Simulation summary

r²SCAN+SOC run on Ti₂TaNbC₄ (P4mm, tetragonal), (110) surface plane, d_slab = 4.4 Å finished: average DOS within approximately ±0.2 eV of the Fermi level = 0.359 states/eV per atom
r²SCAN run on ZrTi2Te (Cmcm) finished: second-order elastic constant C11 = 139 GPa, second-order elastic constant C12 = 70.8 GPa, second-order elastic constant C13 = 129 GPa, second-order elastic constant C22 = 187 GPa, second-order elastic constant C23 = 85.1 GPa, second-order elastic constant C33 = 143 GPa
r²SCAN run on NiP (Cmc2₁, orthorhombic), (001) surface plane, terminated by P over Ni and, on the other side, terminated by 2 P over 2 Ni finished: average surface energy = 1.31 J/m2, azimuthally averaged mean surface stress (tensile > 0) = 2.4 N/m
r²SCAN run on VCrIrPt (Pmmm, orthorhombic) finished: shear modulus of elasticity = 134 GPa, Young's modulus of elasticity = 336 GPa, Poisson ratio = 0.25, crystallographic density Dx = 14.6 g/cm3, B = 226 GPa, universal anisotropic index = 0.61
r²SCAN+rVV10 run on Cs2CoTiS4 (Fddd) finished: VBM-referenced center of mass of the occupied S 3p partial DOS = -1.92 eV
r²SCAN run on CsK₂Tl₃F₆ (C2/m, monoclinic) finished: energy above the convex hull = 34 meV atom⁻¹, cohesive energy per atom = 3.52 eV/atom, crystallographic density Dx = 5.94 g/cm3, E_form (SOC) = -2.316 eV/atom
r²SCAN+rVV10 run on CuGaP₂Cl₄ (Ccce, orthorhombic) finished: electron occupation of the 3d subshell per copper atom = 9.7, VBM-referenced center of mass of the occupied Cu 3d partial DOS = -1.29 eV, electron occupation of the 4s subshell per gallium atom = 0.9, VBM-referenced center of mass of the occupied Ga 4s partial DOS = -8.90 eV, electron occupation of the 4p subshell per gallium atom = 1.5, electron occupation of the 3p subshell per phosphorus atom = 3.2
HSE06 run on NbW₃CN₃ (Cm, monoclinic), Mo substitutional on W (next to 1 C and 5 N), 1/9 substitution finished: average DOS within approximately ±0.4 eV of the Fermi level = 0.310 states/eV per atom
r²SCAN run on IrCuGa3 (C2/m) finished: volume-normalized absorption cross section of a small nanosphere in water (400–700 nm) = 14 μm²/μm³, volume-normalized absorption cross section of a small nanosphere in water (700–1350 nm) = 6.4 μm²/μm³
HSE06 run on 4H-SiC (P6₃mc, hexagonal), P substitutional on Si complexed with a N substitutional on C finished: net spin moment at charge +2 = 0 μ_B, net spin moment at charge 0 = 0 μ_B
r²SCAN shifted to the HSE06 gap run on SrCaOTe (P4/nmm, tetragonal) finished: RI at 589 nm (polarization ⊥ c) = 2.39, c-axis refractive index at 589 nm = 2.26
r²SCAN+D3(BJ) run on SiSe₂ (Ibam, orthorhombic) (remark: doubtful: it relaxed to a cell whose proportions differ from the given one's by over 8%) finished: lowest ω_opt(Γ) (< 0 if imaginary) = 51.56 cm^-1, mean phonon thermal conductivity κph at a temperature of 300 K = 5.871 W/(m·K), lattice thermal conductivity (κxx + κyy + κzz)/3 at room temperature with one isotope per element = 6.129 W/(m·K)
r²SCAN+SOC run on Al₄Sb₃Se (Pmm2, orthorhombic) finished: average DOS within approximately ±0.2 eV of the Fermi level = 0.244 states/eV per atom
r²SCAN+rVV10 run on K₂[B(OH)₃](C₂O₄) (Pnma, orthorhombic) finished: magnitude of CQ(B) = 2.48 MHz, maximum boron nuclear quadrupole resonance (NQR) frequency = 1.25 MHz
PET-OMat-S (machine-learned potential) run on CrPt₅ (P4/mmm, tetragonal) finished: elastic constant C44 = 81.18 GPa, Voigt-Reuss-Hill Poisson ratio ν_VRH = 0.345, speed of sound (longitudinal, polycrystalline) = 4.102 km/s, speed of sound (shear waves, polycrystal) = 1.995 km/s, Debye temperature from elastic constants = 271.0 K
r²SCAN with spin–orbit coupling run on Pd₂OF₂ (I4₁/amd, tetragonal) (remark: The undoped crystal's own electrons and holes change the coefficient by 10 μV/K or more up to 10¹⁹ per cm³ at 900 K, and the second set's often at heavier doping and lower temperature too. Those values, of which some even have their sign reversed, hang on the gap, and on giving electrons and holes the same relaxation time. r2SCAN usually makes a gap too narrow. HSE06 gives these bands a gap of 2.87 eV; The holes are so heavy that they may hop rather than move in bands, which the calculation assumes) finished: intrinsic a-axis conductivity per unit relaxation time (σa/τ) at T = 600 K = 0.00015 ×10¹⁸ per Ω m s, intrinsic a-axis conductivity per unit relaxation time (σa/τ) at T = 900 K = 0.011 ×10¹⁸ per Ω m s, conductivity-to-relaxation-time ratio (undoped, c direction, 600 K) = 0.00040 ×10¹⁸ per Ω m s, conductivity-to-relaxation-time ratio (undoped, c direction, 900 K) = 0.028 ×10¹⁸ per Ω m s
r²SCAN shifted to the HSE06 gap run on Cs₃K₂NpO₆ (C2/m, monoclinic) finished: direct absorption edge (α = 1 μm⁻¹) = 4.27 eV, theoretical optical absorption onset relative to Eg = 0.99 eV, direct absorption edge (α = 10 μm⁻¹) = 4.43 eV, direct contribution to the absorption coefficient at 589 nm = 0.00 per μm, photovoltaic efficiency limit of a 0.5 μm film from direct optical transitions = 0.2 %
r²SCAN run on SnNbMoO₆ (P4₂nm, tetragonal), 119Sn Mössbauer effect finished: Sn Mössbauer isomer shift with respect to CaSnO₃ or SnO₂ = 0.18 mm/s, quadrupole splitting ΔEQ of Sn = 0.36 mm/s, electric field gradient (EFG) Vzz at tin nuclei = -4.10 ×10²¹ V/m², Sn quadrupolar asymmetry parameter ηQ = 0.58
r²SCAN run on Pd3Cu2Zn (P4/mmm) finished: ρλ product along the least favorable axis = 14.1 ×10⁻¹⁶ Ω m²
r²SCAN run on La₃Mg₂Pd₃ (P6₃/mcm, hexagonal) finished: spectral reflectance R(λ) at 450 nm = 43 %, spectral reflectance R(λ) at 550 nm = 60 %, spectral reflectance R(λ) at 633 nm = 55 %, spectral reflectance R(λ) at 650 nm = 56 %
v2-sregTM run on Pt₂AgS₄ (I4₁/amd, tetragonal), Cl substitutional on S, 1/16 substitution finished: average DOS within approximately ±0.4 eV of the Fermi level = 0.269 states/eV per atom
r²SCAN run on Sr₂LaPaN₄ (P2/m, monoclinic) finished: me* = 0.54 m₀
r²SCAN run on Na₃IF₂ (P3̄m1, trigonal) (remark: without LO-TO splitting) finished: highest Γ-point phonon frequency = 288 cm^-1
r²SCAN+U shifted to the HSE06 gap run on LiFeWO₄Cl (P2₁/m, monoclinic) finished: direct absorption edge (α = 1 μm⁻¹) = 3.65 eV, theoretical optical absorption onset relative to Eg = 0.20 eV, direct absorption edge (α = 10 μm⁻¹) = 4.94 eV, direct contribution to the absorption coefficient at 589 nm = 0.00 per μm, photovoltaic efficiency limit of a 0.5 μm film from direct optical transitions = 0.6 %